First-principles data

| crystal | space group | functional | cell volume [Å³] | number of formula units Z | volume per atom [Å³] |
|---|---|---|---|---|---|
| Al9Au2PtBa3 | No. 129 | DFT (r2SCAN) | 681.6 | 2 | 22.72 |
| PtMo3 | No. 10 | PET-OMat-S (machine-learned potential) | 62.87 | 1 | 15.72 |